First-principles data

[PW91] BaMoS3 (P63/mmc) (remark: another spin order may be lower): magnetic moment = 1.28 μB/formula unit
[PBEsol+SOC] tetragonal Sn₂Mn₂Sm (I4/mmm) (remark: another spin order may be lower): total spin moment per formula unit = 5.75 μB
[hybrid DFT (HSE06)] tetragonal Li₂BeC₂N₄ (P4₂/nnm): net magnetic moment = 0.00 μB/formula unit
[DFT (r2SCAN)] O'3-NaNiO2 (C2/m) (remark: other calculations of this phase find no net moment): magnetic moment = 1.0 μB/formula unit
[DFT (r2SCAN)] rhombohedral Bi₂SnGa₂ (R3m): magnetic moment per formula unit = 0.00 μB
[WC] orthorhombic NbV₂TiO₈ (Cmm2) (remark: another spin order may be lower): magnetic moment = 3.0 μB/formula unit
[DFT (r2SCAN)] monoclinic SnZnMn₆ (Pm): total spin moment per formula unit = 0.18 μB
[DFT (r2SCAN)] tetragonal FeCoNiCuSr₂N₄ (P4mm) (remark: the magnetic order is undecided): total magnetic moment = 0.09 μB per formula unit
[rev-vdW-DF2] trigonal Ge₂Te₃ (P3̄1m): net magnetic moment = 0.00 μB per formula unit
[optB86b-vdW] orthorhombic W₂NaO₂Br₆ (Immm): total spin moment = 0.00 μB/formula unit
[r²SCAN+rVV10] cubic Cs₂SiI₆ (Fm3̄m): total spin moment per formula unit = 0.00 μB
[DFT (r2SCAN)] Li2SrOs2O7 (I4/mmm): net moment = 0.00 μB per formula unit
[r²SCAN+U] tetragonal MnBF₅ (I4̄): total spin moment = 0.00 μB per formula unit
[PBEsol+SOC] tetragonal CuNi₆Ru (P4/mmm): net moment = 1.38 μB per formula unit
[DFT-PBE] cubic Rh₃Ru₄Sc₈ (Pm3̄m): magnetic moment = 0.00 μB/formula unit
[DFT (r2SCAN)] rhombohedral PrKTe₂ (R3̄m) (remark: other calculations of this phase find no net moment): magnetic moment = 2.0 μB per formula unit
[r²SCAN+U] monoclinic RhNi₃Li₂O₆ (C2/m): net magnetic moment per formula unit = 0.00 μB
[DFT-PBEsol] rhombohedral GaTaHfC (R3m): net moment = 0.00 μB per formula unit
[DFT (r2SCAN)] cubic BeCoFeV (F4̄3m): total spin moment per formula unit = 0.00 μB
[r²SCAN+U] Ca3V2O7 (P21) (remark: the magnetic order is undecided): net magnetic moment per formula unit = 2.00 μB
[DFT (r2SCAN)] orthorhombic GaY₅Ge₂ (Cmcm): net moment = 0.00 μB per formula unit
[DFT (r2SCAN)] ZrSn4O10 (P-1): magnetic moment = 0.00 μB per formula unit
[PBE+U] MgTl2FeF7 (Imma) (remark: another spin order may be lower): net magnetic moment = 5.00 μB/formula unit
[DFT (LDA)] Sc5RhIn4 (P4/mmm) (remark: doubtful): magnetic moment per formula unit = 0.00 μB